DFT results

HSE06 predicts that melt-quenched amorphous Ge₁₀As₃₅Te₁₉.₂Se₃₅.₈ (at.%) (remark: a learned potential made the glass) has a computed bandgap without tail states of 1.835 eV.